{"formula": "Rb3CmV2O8", "sg": "P-3m1", "xc": "r2SCAN", "vanadium electric field gradient (Vzz) [×10²¹ V/m²]": -2.06, "quadrupole asymmetry parameter for vanadium": 0.00, "unsigned quadrupole coupling constant (QCC) of V [MHz]": 2.60, "frequency of the uppermost V NQR line [MHz]": 0.556}